First-principles data

formula	space group	method	remark	result
C40 tantalum digermanide	-	DFT (r2SCAN)	-	volume of the unit cell 144.3 Å³; number of atoms in the cell 9; volume per atom 16.03 Å³
BaAl₂ZrO₆	P2₁/m, monoclinic	PET-MAD-S 1.6 (machine-learned potential)	-	volume of the unit cell 277.9 Å³; number of formula units Z 2
Tl₂MnCr₂O₆	C2/c, monoclinic	r2SCAN+rVV10	-	volume of the unit cell 659.6 Å³; number of atoms in the cell 44
NbSi4C5	I-4	WC	-	volume of the unit cell (20 atoms) 222.4 Å³
Y₂CoRuI	P6₃mc, hexagonal	r2SCAN+rVV10	-	volume of the unit cell 240.7 Å³; number of atoms in the cell 10
ZrCl₄ (zirconium(IV) chloride)	P2/c, monoclinic	DFT (LDA)	-	volume of the unit cell 246.1 Å³; number of formula units Z 2
CuHg2BSe4	C2	DFT-PBEsol	-	volume of the unit cell (Z = 2) 352.3 Å³
LaF2I	R-3m	HSE06+D3	-	volume of the unit cell (hexagonal axes) 539.0 Å³; number of formula units Z 6
LaFe₄Sb₁₂	Im3̄, cubic	BEEF-vdW	-	volume of the unit cell 791.9 Å³; number of formula units Z 2
Hg₂SSe	R3m, rhombohedral	PBE+D3(BJ)	-	volume of the unit cell (hexagonal axes, 12 atoms) 332.7 Å³; volume per atom 27.73 Å³
Na₆CrO₅	Cmcm, orthorhombic	PBE+U	-	volume of the unit cell 615.8 Å³; number of atoms in the cell 48; volume per atom 12.83 Å³
RbCu₂F₅	C2/c, monoclinic	DFT (r2SCAN)	-	volume of the unit cell 465.3 Å³; number of formula units Z 4; volume per atom 14.54 Å³
YTa₂N₄	Cmcm, orthorhombic	DFT (r2SCAN)	-	volume of the unit cell (Z = 4) 326.8 Å³; volume per atom 11.67 Å³
Ta₄PdPb	P4/nmm, tetragonal	r2SCAN+rVV10	-	volume of the unit cell (12 atoms) 232.6 Å³; volume per atom 19.38 Å³
CrIrGa	P3m1, trigonal	hybrid DFT (HSE06)	-	volume of the unit cell (Z = 2) 85.28 Å³; volume per atom 14.21 Å³
NbSCl3	Cm	r2SCAN+D4	-	volume of the unit cell (Z = 2) 254.8 Å³; volume per atom 25.48 Å³
Mg₂ZnO₃	P2/m, monoclinic	SevenNet-l3i5+D3(BJ) (machine-learned potential)	-	volume of the unit cell (Z = 2) 114.5 Å³; volume per atom 9.541 Å³
V₆WMn₂	C2/m, monoclinic	DFT (r2SCAN)	-	volume of the unit cell 230.6 Å³; number of atoms in the cell 18; volume per atom 12.81 Å³
Al₄SiC₄	I4/m, tetragonal	DFT (r2SCAN)	-	volume of the unit cell (Z = 2) 208.3 Å³
Ag₂TaNbO₆	R3̄, rhombohedral	DFT (LDA)	-	volume of the unit cell (hexagonal axes) 349.1 Å³; number of formula units Z 3
Pb₇S₅Se₂	R3̄m, rhombohedral	PET-OMAD-S (machine-learned potential)	-	volume of the unit cell (hexagonal axes) 1112 Å³; number of atoms in the cell 42; volume per atom 26.48 Å³
K4ZnBiAs	R3m	PET-OMAD-S (machine-learned potential)	-	volume of the unit cell (hexagonal axes) 828.9 Å³; number of atoms in the cell 21; volume per atom 39.47 Å³
Zr6CO2	P-31m	DFT (r2SCAN)	-	volume of the unit cell 146.2 Å³; number of formula units Z 1
C10H4Br4N2	Cc	HSE06+D3(BJ)	doubtful: the cell isn't fully relaxed	volume of the unit cell (Z = 4) 1215 Å³